{"compound": "LaAl0.25Lu0.75O3/Ba0.5Pb0.5HfO3 heterostructure grown on LaInO3(001)", "method": "a dielectric-dependent hybrid+SOC", "calculated first layer's gap [eV]": 6.325, "calculated second layer's gap [eV]": 4.451}